- bcc indium: vdW-DF2 unit cell volume (2 atoms) 68.49 Å³
- Ca3Fe2Si3O12 (space group Ia-3d, No. 230): revPBE unit cell volume (Z = 8) 1854 Å³
- CaPbHf2O6 (space group P4/mmm, No. 123): MACE-MPA-0 (machine-learned potential) unit cell volume (10 atoms) 140.7 Å³
- URuAl (space group P-62m, No. 189): r2SCAN unit cell volume (Z = 3) 165.6 Å³, volume per atom 18.40 Å³
- Y3Zn3N5 (space group R3m, No. 160): r2SCAN unit cell volume (hexagonal axes) 433.9 Å³, number of formula units Z 3
- MnScWO6 (space group P4_2nm, No. 102): r2SCAN+U unit cell volume 203.4 Å³, number of formula units Z 2
- Mg2GaPN4 (space group Pmn2_1, No. 31): r2SCAN unit cell volume (Z = 2) 175.7 Å³, volume per atom 10.98 Å³
- NdYBI8 (space group C2): r2SCAN unit cell volume 2176 Å³, number of atoms in the cell 44
- Ti3AlN (space group Cmcm, No. 63): LDA unit cell volume 263.5 Å³, number of formula units Z 4
- ordered Sn0.5Ge0.25Si0.25 (space group Pmm2, No. 25): PBE unit cell volume (4 atoms) 115.9 Å³, volume per atom 28.99 Å³
- LiGeI3 (space group Cm): r2SCAN unit cell volume (10 atoms) 340.8 Å³
- Hf2ZrTiN4 (space group Pmm2, No. 25): PBEsol unit cell volume 88.48 Å³, number of formula units Z 1
- ScPdSn (space group P6_3mc, No. 186): optPBE-vdW unit cell volume 121.7 Å³, number of formula units Z 2
- Ti2PtCuAl2 (space group P-6m2, No. 187): CHGNet 0.3.0 (machine-learned potential) unit cell volume (6 atoms) 91.11 Å³, volume per atom 15.18 Å³
- TiRuO4 (space group P2_1/c, No. 14): r2SCAN+U unit cell volume (Z = 2) 127.2 Å³
- HfNi2Ga (space group Immm, No. 71): HSE06 unit cell volume (Z = 2) 110.2 Å³
- tellurium dioxide (space group P2_12_12_1, No. 19): MACE-MPA-0 (machine-learned potential) unit cell volume (Z = 4) 203.7 Å³
- titanium dibromide (space group P-3m1, No. 164): SCAN unit cell volume 82.20 Å³, number of atoms in the cell 3
- Cs2SnCl3Br (space group I4mm): r2SCAN+D3(BJ) unit cell volume 536.5 Å³, number of formula units Z 2
- In6P4SbAs (space group C222, No. 21): GFN1-xTB (tight binding) unit cell volume (Z = 2) 670.1 Å³, volume per atom 27.92 Å³
- InGa2N3 (space group I-4m2, No. 119): MACE-MPA-0 (machine-learned potential) unit cell volume (12 atoms) 155.6 Å³
- Pb3Cd2Se5 (space group R-3m, No. 166): r2SCAN unit cell volume (hexagonal axes) 802.6 Å³, number of atoms in the cell 30
- LiCuS (space group P63/mmc): r2SCAN unit cell volume 87.88 Å³, number of atoms in the cell 6, volume per atom 14.65 Å³
- MgMnRu2 (space group R-3m, No. 166): PBEsol unit cell volume (hexagonal axes, Z = 3) 160.0 Å³, volume per atom 13.33 Å³